First-principles data

Crystal  Symmetry  Method  Remark  Result
TiNbSn$_{2}$  Pmm2  r2SCAN meta-GGA  -  cell volume V (Z = 11) 892.8 Å³
Gd$_{2}$AuScO$_{6}$  P$\bar{1}$  r2SCAN meta-GGA  -  volume of the conventional unit cell (10 atoms) 132.4 Å³
Pd$_{2}$CdHg$_{3}$Al$_{2}$  Pm  MACE-MPA-0 (machine-learned potential)  -  unit-cell volume 159.4 Å³; number of formula units Z 1
sodium hydride  F$\bar{4}$3m  DFT (PBE)  -  volume of the conventional unit cell (Z = 4) 142.3 Å³; volume per atom 17.79 Å³
Cd$_{2}$TeSe  P$\bar{4}$m2  DFT (PBE)  -  volume of the conventional unit cell 132.3 Å³; number of formula units Z 1; volume per atom 33.08 Å³
LaGeTaO$_{6}$  P$\bar{3}$1c  r2SCAN meta-GGA  -  volume of the unit cell 238.4 Å³; number of atoms in the cell 18
Zn$_{8}$S$_{5}$Se$_{2}$Te  P3m1  Stillinger-Weber (force field)  -  volume of the unit cell 349.7 Å³; number of formula units Z 1; volume per atom 21.86 Å³
RbAg$_{3}$ZrS$_{4}$  P$\bar{4}$3m  r²SCAN+rVV10  -  conventional cell volume 250.4 Å³; number of atoms in the cell 9; volume per atom 27.82 Å³
zirconium(IV) selenide  R$\bar{3}$m  BEEF-vdW  -  conventional cell volume (hexagonal axes, Z = 3) 256.5 Å³
TbY$_{2}$Si$_{6}$  R$\bar{3}$m  DFT (PBEsol)  not the ground state  cell volume (hexagonal axes, 27 atoms) 496.8 Å³
CeZrIn$_{6}$  P4/mmm  r²SCAN+rVV10  -  unit cell volume (Z = 1) 189.1 Å³
NiCu$_{4}$  R$\bar{3}$m  DFT (PBEsol)  -  volume of the conventional unit cell (hexagonal axes) 165.7 Å³; number of formula units Z 3; volume per atom 11.04 Å³